Calculated properties

PBEsol+D3 predicts that ordered Ga₀.₅In₀.₅P (No. 156) has a cell volume V of 91.09 Å³ and a number of atoms in the cell of 4.